First-principles data

NiPtAu2 (space group P4mm) was studied in DFT-r2SCAN, where its Vzz at the Ni nucleus equals 4.18 ×10²¹ V/m², its Ni quadrupolar asymmetry parameter ηQ equals 0.00, its magnitude of the Ni quadrupole coupling constant equals 16.4 MHz and its Ni NQR frequency ν_NQR (highest line) equals 8.18 MHz.
Within DFT-r2SCAN, U₄Tc₇Si₆ (space group Im3̄m) is found to have a Vzz at the Si nucleus of 0.66 ×10²¹ V/m² and a Si quadrupolar asymmetry parameter ηQ of 0.00.
bismuth selenoiodide (BiSeI) (space group Pnma) was studied in r2SCAN+rVV10, where its Vzz at the I nucleus equals -26.3 ×10²¹ V/m², its I quadrupolar asymmetry parameter ηQ equals 0.62, its magnitude of the I quadrupole coupling constant equals 438 MHz and its I NQR frequency ν_NQR (highest line) equals 123 MHz.
TaWMo₆ (space group P4/mmm) was studied in DFT-r2SCAN, where its Vzz at the Ta nucleus equals 1.16 ×10²¹ V/m², its Ta quadrupolar asymmetry parameter ηQ equals 0.00, its magnitude of the Ta quadrupole coupling constant equals 89.1 MHz, its Ta NQR frequency ν_NQR (highest line) equals 19.1 MHz, its Vzz at the W nucleus equals -1.04 ×10²¹ V/m² and its W quadrupolar asymmetry parameter ηQ equals 0.00.
Ni₃Ge₂ (space group R3̄m) was studied in DFT-r2SCAN, where its Vzz at the Ni nucleus equals -3.80 ×10²¹ V/m², its Ni quadrupolar asymmetry parameter ηQ equals 0.21, its magnitude of the Ni quadrupole coupling constant equals 14.9 MHz and its Ni NQR frequency ν_NQR (highest line) equals 7.50 MHz.
KAgFe₂I₈ (space group P3̄) was studied in r2SCAN+U+rVV10, where its Vzz at the Fe nucleus equals 0.23 ×10²¹ V/m² and its Fe quadrupolar asymmetry parameter ηQ equals 0.60.
CsCo₂P₆O₁₈ (space group C2/m) was studied in r2SCAN+U, where its Vzz at the Cs nucleus equals 7.99 ×10²¹ V/m², its Cs quadrupolar asymmetry parameter ηQ equals 0.19, its magnitude of the Cs quadrupole coupling constant equals 0.663 MHz, its Cs NQR frequency ν_NQR (highest line) equals 0.141 MHz, its Vzz at the Co nucleus equals 10.9 ×10²¹ V/m² and its Co quadrupolar asymmetry parameter ηQ equals 0.92.
LiGaCl4 (space group I-4) was studied in r2SCAN+rVV10, where its Vzz at the Li nucleus equals -0.014 ×10²¹ V/m², its Li quadrupolar asymmetry parameter ηQ equals 0.00, its magnitude of the Li quadrupole coupling constant equals 0.014 MHz, its Li NQR frequency ν_NQR (highest line) equals 0.007 MHz, its Vzz at the Ga nucleus equals -0.113 ×10²¹ V/m² and its Ga quadrupolar asymmetry parameter ηQ equals 0.00.
PbTiF₅ (space group C2/c) was studied in r2SCAN+U, where its Vzz at the Pb nucleus equals 2.26 ×10²¹ V/m², its Pb quadrupolar asymmetry parameter ηQ equals 0.61, its Vzz at the Ti nucleus equals 3.30 ×10²¹ V/m², its Ti quadrupolar asymmetry parameter ηQ equals 0.62, its magnitude of the Ti quadrupole coupling constant equals 19.7 MHz and its Ti NQR frequency ν_NQR (highest line) equals 4.05 MHz.
Within r2SCAN+U, KCaUBr₆ (space group P3̄1c) is found to have a Vzz at the K nucleus of 0.014 ×10²¹ V/m², a K quadrupolar asymmetry parameter ηQ of 0.00, a magnitude of the K quadrupole coupling constant of 0.021 MHz, a K NQR frequency ν_NQR (highest line) of 0.010 MHz, a Vzz at the Ca nucleus of 0.088 ×10²¹ V/m² and a Ca quadrupolar asymmetry parameter ηQ of 0.00.
CrH2P3O10·2H2O (space group P2/c) was studied in r2SCAN+U+rVV10, where its Vzz at the Cr nucleus equals 0.83 ×10²¹ V/m², its Cr quadrupolar asymmetry parameter ηQ equals 0.93, its magnitude of the Cr quadrupole coupling constant equals 3.02 MHz and its Cr NQR frequency ν_NQR (highest line) equals 1.72 MHz.
BaCaAu₄ (space group P6/mmm) was studied in DFT-r2SCAN, where its Vzz at the Ba nucleus equals -3.52 ×10²¹ V/m², its Ba quadrupolar asymmetry parameter ηQ equals 0.00, its magnitude of the Ba quadrupole coupling constant equals 20.1 MHz, its Ba NQR frequency ν_NQR (highest line) equals 10.1 MHz, its Vzz at the Ca nucleus equals 1.24 ×10²¹ V/m² and its Ca quadrupolar asymmetry parameter ηQ equals 0.00.
Ta₂CoB₂ (space group P4/mbm) was studied in DFT-r2SCAN, where its Vzz at the Ta nucleus equals -9.43 ×10²¹ V/m², its Ta quadrupolar asymmetry parameter ηQ equals 0.75, its magnitude of the Ta quadrupole coupling constant equals 723 MHz, its Ta NQR frequency ν_NQR (highest line) equals 146 MHz, its Vzz at the Co nucleus equals -1.40 ×10²¹ V/m² and its Co quadrupolar asymmetry parameter ηQ equals 0.00.
TiV₃O₈ (space group Cc) was studied in r2SCAN+U, where its Vzz at the Ti nucleus equals 2.42 ×10²¹ V/m², its Ti quadrupolar asymmetry parameter ηQ equals 0.76, its magnitude of the Ti quadrupole coupling constant equals 14.4 MHz and its Ti NQR frequency ν_NQR (highest line) equals 2.90 MHz.
CsAg₂Cl₃ (space group Immm) was studied in r2SCAN+rVV10, where its Vzz at the Cs nucleus equals 2.01 ×10²¹ V/m², its Cs quadrupolar asymmetry parameter ηQ equals 0.18, its magnitude of the Cs quadrupole coupling constant equals 0.167 MHz, its Cs NQR frequency ν_NQR (highest line) equals 0.036 MHz, its Vzz at the Ag nucleus equals -1.49 ×10²¹ V/m² and its Ag quadrupolar asymmetry parameter ηQ equals 0.16.
GaSnGe₂ (space group I4̄2d) was studied in DFT-r2SCAN, where its Vzz at the Ga nucleus equals -0.68 ×10²¹ V/m², its Ga quadrupolar asymmetry parameter ηQ equals 0.00, its magnitude of the Ga quadrupole coupling constant equals 2.82 MHz, its Ga NQR frequency ν_NQR (highest line) equals 1.41 MHz, its Vzz at the Sn nucleus equals 0.76 ×10²¹ V/m² and its Sn quadrupolar asymmetry parameter ηQ equals 0.00.